Computed values

Formula	Case	Functional	Remark	ΔΦBn (doped − undoped) [eV]
B substituting for Ge or Si at the NiSi₀.₅Ge₀.₅(010)/Si₀.₅Ge₀.₅(001) interface	0.81×10¹⁴ per cm²	r2SCAN	the Fermi level reaches a band edge; an idealized interface; this method failed its lab check	0.03
Al in place of Si at the interface of Ti5Si3(0001) on Si(111)	1.95×10¹⁴ per cm²	r2SCAN	another sort of site lies lower; an idealized interface; this method failed its lab check	0.09
zinc impurity on the gallium site at the ErAs(001)-on-GaAs(001) interface, arsenic-terminated	1.56×10¹⁴ per cm²	r2SCAN	the Fermi level reaches a band edge; an idealized interface; this method failed its lab check on Si and Ge	-0.02
substitutional S on the As site at the As-terminated Al(001)/GaAs(001) interface	1.56×10¹⁴ per cm²	HSE06	an idealized interface; the same calculation in r2SCAN failed its lab check on Si and Ge	-0.38
Si(111)/Er₃Si₅(0001) heterointerface with C atoms occupying Si sites	1.3×10¹⁴ per cm²	HSE06	another sort of site lies lower; a coarse k-mesh; an idealized interface; the same calculation in r2SCAN failed its lab check	0.03